Task: estimate the r²SCAN result for Hf3ZrRu2 in P4/mmm, No. 123.
Answer: unit-cell volume (6 atoms) 112.1 Å³ and volume per atom 18.69 Å³

Task: estimate the optB88-vdW result for Sn3Ge7Pb2 in Cm, No. 8.
Answer: unit-cell volume (24 atoms) 725.5 Å³

Q: What does r2SCAN+U give for ZnCo3Fe8O16 in P-4m2, No. 115?
A: The unit-cell volume is 301.8 Å³ and the number of formula units Z is 1.

Task: estimate the PBEsol result for MnGa2O4 in C2/m, No. 12 (remark: not the ground state).
Answer: unit-cell volume 150.1 Å³ and number of atoms in the cell 14

Q: What does SevenNet-l3i5 (machine-learned potential) give for Hf3Zr3CoBi2 in P-62m, No. 189?
A: The unit-cell volume is 197.9 Å³, the number of atoms in the cell is 9 and the volume per atom is 21.99 Å³.

Q: What does r2SCAN+rVV10 give for Sr3Ni4 in P31m, No. 157?
A: The unit-cell volume (14 atoms) is 363.0 Å³ and the volume per atom is 25.93 Å³.

Q: What does vdW-DF2 give for Pd6HfGe4 in P-6m2, No. 187?
A: The unit-cell volume is 199.9 Å³ and the number of formula units Z is 1.

Task: estimate the LDA result for In2Ga2Se3Te in Cm, No. 8.
Answer: unit-cell volume (16 atoms) 436.9 Å³ and volume per atom 27.30 Å³

Q: What does r2SCAN+rVV10 give for WO3 in P-421m?
A: The unit-cell volume is 221.5 Å³ and the number of atoms in the cell is 16.

Q: What does r²SCAN give for HfTi2GeO8 in Cmmm, No. 65?
A: The unit-cell volume (24 atoms) is 255.8 Å³.

Task: estimate the PET-OMat-S (machine-learned potential) result for YNiGa in P6_3/mmc, No. 194.
Answer: unit-cell volume (Z = 2) 111.5 Å³

Q: What does r2SCAN+U give for Fe8O9 in R-3, No. 148?
A: The unit-cell volume (hexagonal axes, Z = 3) is 543.1 Å³ and the volume per atom is 10.65 Å³.

Q: What does r²SCAN give for BaThF6 in C2, No. 5?
A: The unit-cell volume (48 atoms) is 715.7 Å³.

Task: estimate the PBEsol result for TaWZr2C4 in Pmm2, No. 25.
Answer: unit-cell volume 95.29 Å³, number of atoms in the cell 8 and volume per atom 11.91 Å³

Q: What does r2SCAN+U+rVV10 give for RbAgMnCl6 in C2, No. 5?
A: The unit-cell volume is 524.9 Å³ and the number of formula units Z is 2.

Q: What does r²SCAN give for Fe7C3 in Pnma?
A: The unit-cell volume is 364.8 Å³ and the number of formula units Z is 4.

Task: estimate the r²SCAN result for HfSiO4 in P-6m2.
Answer: unit-cell volume 275.0 Å³, number of formula units Z 2 and volume per atom 22.92 Å³

Task: estimate the PET-MAD-S 1.6 (machine-learned potential) result for CuScSe2 in P3m1, No. 156.
Answer: unit-cell volume (4 atoms) 96.24 Å³

Task: estimate the PBEsol result for HfTiCo2W2 in Imm2, No. 44.
Answer: unit-cell volume (12 atoms) 178.7 Å³

Q: What does vdW-DF-cx give for SnSc2Te4 in R-3m, No. 166?
A: The unit-cell volume (hexagonal axes, Z = 3) is 667.4 Å³.

Task: estimate the r²SCAN result for Ag2Mn2AlS6 in C2/m, No. 12.
Answer: unit-cell volume 406.8 Å³ and number of formula units Z 2

Task: estimate the PET-OMat-S (machine-learned potential) result for In2GaPAs2 in Imm2.
Answer: unit-cell volume 317.9 Å³ and number of formula units Z 2

Task: estimate the r²SCAN result for Na3Pm2(BO3)3 in Amm2.
Answer: unit-cell volume (34 atoms) 399.2 Å³

Task: estimate the r2SCAN+rVV10 result for Cs3TiBr7 in P4/mbm, No. 127.
Answer: unit-cell volume (22 atoms) 808.3 Å³

Task: estimate the r²SCAN result for Na2AgBiO4 in P2/m, No. 10.
Answer: unit-cell volume 226.1 Å³ and number of formula units Z 2

Q: What does PBEsol give for Li2HfPt3Be12 in Imm2, No. 44?
A: The unit-cell volume (36 atoms) is 355.0 Å³.

Task: estimate the r²SCAN result for Zr3Au4Sn4 in I-42m, No. 121.
Answer: unit-cell volume (Z = 2) 535.0 Å³ and volume per atom 24.32 Å³

Q: What does SOGGA11 give for CsRbOsO2F4 in Cm?
A: The unit-cell volume is 440.4 Å³, the number of formula units Z is 2 and the volume per atom is 24.47 Å³.

Task: estimate the PBEsol result for Sr2Pt3AuGa4 in P-4m2, No. 115.
Answer: unit-cell volume 199.9 Å³ and number of atoms in the cell 10

Task: estimate the r²SCAN result for VIrRhCo in P2/m, No. 10.
Answer: unit-cell volume 50.63 Å³ and number of formula units Z 1

Task: estimate the MACE-MPA-0 (machine-learned potential) result for CdPd2Zn in Fm-3m, No. 225.
Answer: unit-cell volume 257.7 Å³ and number of atoms in the cell 16

Task: estimate the PBEsol result for Si2GeN4 in Fd-3m.
Answer: unit-cell volume (Z = 8) 492.2 Å³